We ran r²SCAN on the lanthanum nickel copper phosphide La2Ni3CuP4 (#115) and found that its permittivity at 633 nm (ε1) is 4.7 and its permittivity at 633 nm (ε2) is 15.